First-principles data

tetragonal ScTiO (P4/nmm, #129), W replacing Ti (WTi), 1/8 substitution by PBEsol+DMFT -> largest persistent d-electron local moment in the paramagnet 0.386 Bohr magnetons, largest unscreened (instantaneous) d-shell local moment 1.642 Bohr magnetons
tetragonal NdTeO3Br (P4/nmm, #129) by r²SCAN+rVV10 (remark: 4f levels left out) -> calculated minimum vertical gap between the valence and conduction bands 0.94 eV, calculated E_g^SOC 0.55 eV, calculated direct band gap with SOC 0.77 eV
triclinic Na8Mg2In4SnGeTeSe4S11 (P1, #1) by HSE06 -> calculated minimum vertical gap between the valence and conduction bands 2.53 eV, calculated E_g^SOC 2.48 eV
cubic ScZrCoRh (F-43m, #216) by r2SCAN -> net magnetization 0.26 μB/atom
shandite-type Pd3Tl2S2, (10-11) face, PdTl-terminated, with S beneath by r2SCAN -> WF 4.15 eV
LaFe2Al (R3m) by r²SCAN+SOC -> MAE/V 1.94 MJ/m³, magnetic anisotropy energy (MAE) 0.50 meV per magnetic atom, magnetocrystalline anisotropy field μ₀H_A 8.4 T, magnetic hardness parameter κ 2.69, upper limit of the energy product 67 kJ/m³, magnetization due to electron spin 0.58 T
rhombohedral Zr3VC2N2 (R-3m, #166) by r2SCAN (remark: not the ground state; doubtful) -> DOS within ~0.2 eV of E_F 0.358 states/eV per atom
hexagonal LuIr (P6_3/mmc, #194), uniaxial strain ε = -2.4% along [0001] by AM05 -> calculated band gap E_g 0.00 eV
Be2Si2As3P (C2) by r²SCAN+D3(BJ) -> calculated band gap E_g 1.26 eV
monoclinic CoInTiSe3 (P2_1/m, #11) by r²SCAN shifted to the HSE06 gap -> calculated offset of the absorption onset above the band gap 0.05 eV, direct absorption onset at α = 10 μm⁻¹ 1.22 eV, direct-transition absorption coefficient α(589 nm) 33 per μm, limiting efficiency of a 0.5-micrometre-thick solar cell based on the direct absorption spectrum 29.9 %
P2_1/c lanthanum tantalate (100)/Pnma strontium hafnate (001) by r²SCAN+rVV10 -> work of separation W_sep 1.75 J/m², minimum interfacial distance 2.23 Å, interface dipole potential -1.18 eV
Bi2CoTiO6 (P21/c) by r²SCAN+U -> magnitude of the Co quadrupole coupling constant 106 MHz, highest nuclear quadrupole resonance frequency of cobalt 22.5 MHz, principal EFG component V_zz at the Ti site 0.61 ×10²¹ V/m², η_Q(Ti) 0.68, magnitude of the Ti quadrupole coupling constant 3.64 MHz, highest nuclear quadrupole resonance frequency of titanium 0.742 MHz
MnFe6Ge6 (P6/mmm) by r2SCAN -> vibrational free energy at 50 K 34 meV atom⁻¹, vibrational free energy at 100 K 31 meV atom⁻¹, vibrational free energy at 200 K 15 meV atom⁻¹, vibrational free energy at 298 K -12 meV atom⁻¹, vibrational free energy at 600 K -137 meV atom⁻¹, vibrational free energy at 1000 K -363 meV atom⁻¹
monoclinic Na6Ge2S7 (C2/c, #15), hole-type charge carriers by HSE06+SOC (remark: The holes are so heavy that they may hop rather than move in bands, which the calculation assumes) -> S (300 K, doping 1e+18 cm⁻³) 705 μV K⁻¹, S (300 K, doping 1e+19 cm⁻³) 507 μV K⁻¹, S (300 K, doping 1e+20 cm⁻³) 310 μV K⁻¹, S (300 K, doping 1e+21 cm⁻³) 122 μV K⁻¹
RbAuBr2Cl (C2/m) by r²SCAN+rVV10 -> C11 30.9 GPa, C12 11.3 GPa, C13 18.0 GPa, C22 35.5 GPa, C23 18.2 GPa, C33 21.2 GPa
chalcopyrite LiGaTe2 (I-42d) by r²SCAN+SOC -> undoped electrical conductivity over relaxation time along the a axis at 900 K 9.3e-05 ×10¹⁸ per Ω m s, undoped electrical conductivity over relaxation time along the c axis at 900 K 8.7e-05 ×10¹⁸ per Ω m s